Simulation summary

crystal  symmetry  theory  result
Er6Cu16Al7  Fm-3m  r²SCAN  mean on site force constant (Er) 118 N/m; mean on site force constant (Cu) 90 N/m; mean on site force constant (Al) 128 N/m
C₁₀H₁₀Cl₄MnN₂  C2/c  r2SCAN+rVV10  mean on site force constant (N) 884 N/m; mean on site force constant (H) 234 N/m; mean on site force constant (Mn) 79 N/m; mean on site force constant (C) 817 N/m; mean on site force constant (Cl) 50 N/m